DFT results

According to r2SCAN+DMFT at 600 K with a fixed double counting, the Mn-Fe-Ga compound Mn3Fe3Ga2 (Pmmm) has a share of the density of states projected onto magnetic ions at the poorer gap edge in dynamical mean-field theory (0 if there is no gap or a wide band sets it) of 0.00 % and a site-averaged persistent magnetic moment μ_Mn in DMFT of 2.67 μB. At the r2SCAN level, RuO2 (P21/c) shows a Ru 4d partial density of states at the Fermi level per eV per Ru atom of 0.45 and an O 2p partial density of states at the Fermi level per eV per O atom of 0.12. At the r2SCAN level, Tl2CuF4 (I4/mmm) shows a splitting between the top valence band and the next same-spin band of 0.85 eV. At the r2SCAN level, NbPtCu4 (F-43m) shows a L* (CIELAB colour) of 79, a color coordinate a* of -4, a CIE b* of 3 and a chroma C* of 5. According to optPBE-vdW, TlNa2PBr6 (R-3) (remark: doubtful) has an effective mass of electrons of 0.66 m_e. At the PBEsol level, the cesium rubidium thallium chloride Cs2RbTlCl4 (I4/mmm) (-2% uniaxial strain along [001]) shows a lowest optical phonon frequency at Γ (imaginary shown as negative) of -56.44 cm^-1. According to r2SCAN+rVV10, ZrSeS (P3m1) has a splitting of the top two valence bands of 0.00 eV. According to r2SCAN + SOC, NaMgAs (P4/nmm) has a thermopower S (undoped, a direction, 900 K) of -569 μV/K and a Seebeck tensor component S_cc at 900 K without doping of -832 μV/K. According to r2SCAN+rVV10, the cesium lanthanum neptunium sulfide Cs3La2NpS6 (C2/m) has an electric field gradient V_zz at La of 6.81 ×10²¹ V/m², an asymmetry parameter η of the La EFG tensor of 0.07, an unsigned quadrupole coupling constant (QCC) of La of 33.9 MHz and a highest nuclear quadrupole resonance frequency of lanthanum of 7.27 MHz. At the r2SCAN level, Heusler AlNbRu2 shows a C11 of 441 GPa, a C12 of 152 GPa and a C44 of 129 GPa. According to r2SCAN with HSE06 band edges, V(Ba) in NiAs-type BaO (P63/mmc) has a PL FWHM (300 K, electron capture, initial charge -1) of 0.46 eV. According to r2SCAN+U, VMnSiO4 (Pnma) has a B_0 of 135 GPa. At the r2SCAN level, the Ba-Ir-Ag compound Ba5IrAg (C2/c) shows an E_f of -0.18 eV/atom. According to r2SCAN+rVV10, a (001) slab of silver indium aluminum selenide AgInAl4Se8 (C2) (outermost layer AlSe, subsurface Se, from the bulk band edges) has a surface ionization potential of 5.66 eV. At the r2SCAN+rVV10 with HSE06 band edges level, the Sr-Mg-Bi compound SrMg2Bi2 (P-3m1) shows a p-type pinning level above the valence band edge of -0.32 eV and an E_C − E_F at the n-type dopability limit of -0.32 eV. According to r2SCAN, the Hf-Rh-Pd compound HfRhPd4 (Cmmm) (remark: the magnetic order is undecided) has a maximum local magnetic moment of 0.30 μB, a spontaneous magnetization of 0.00 T, an abs((N_↑ − N_↓)/(N_↑ + N_↓)) at E_F of 0.00 % and an energy by which FM order is favored over the best competing order of -2 meV per magnetic atom.